Simulation summary

DFT (r2SCAN) gives Np2S3 in Pnma a formation energy of -2.2 eV per atom.

DFT (r2SCAN) gives MgNbZn2 in P4/mmm a shear modulus of 59.4 GPa, a Young's modulus of 148 GPa, a Poisson ratio of 0.25, a density of 6.34 g/cm³, a hydrostatic bulk modulus of 97.1 GPa and a universal anisotropy index of 1.8.

PET-OMAD-S (machine-learned potential) predicts that Sc4PdCu2Ga in R-3m has a volume of 17 Å³ per atom.

DFT (r2SCAN) predicts that Mg3NiPd2In3 in P-62m has a mean Bader charge (Mg) of 1.57 e, a mean Bader charge (Ni) of -0.89 e, a mean Bader charge (Pd) of -1.62 e and a mean Bader charge (In) of -0.20 e.

DFT (r2SCAN) predicts that Sr2Cu16Zn in R3m has a states at the Fermi level of 0.30 per eV per atom.

r2SCAN+D4 predicts that AsSb2Se2 in C2/m has a volume of 27 Å³ per atom.

DFT (r2SCAN) predicts that IIrO6Rb in P312 has an electron mass (in the ab plane) of 5.0 m_e.

Stillinger-Weber (force field) predicts that Cd7HgSeTe7 in Pmm2 has a shear modulus (Hill average) of 19.91 GPa, a Young's modulus (Hill average) of 51.84 GPa, a Poisson's ratio (Hill average) of 0.302, a longitudinal speed of sound in a polycrystal of 3.383 km/s, a transverse speed of sound in a polycrystal of 1.802 km/s and an elastic Debye temperature of 186.5 K.